Calculated properties

KNi2In9 (P6/mmm, #191) was studied in PBE, where its net magnetic moment per f.u. equals 0.00 Bohr magnetons.
Within PBE, LaY3Ni2Si6 (P6/mmm, #191) is found to have a total magnetic moment of 0.00 μB/formula unit.
Within PBE0, half-Heusler TiPtGe (F-43m) is found to have a magnetic moment per formula unit of 0.00 μB.
Y3InAl (Cmcm, #63) was studied in r²SCAN, where its magnetic moment equals 0.07 μB per formula unit.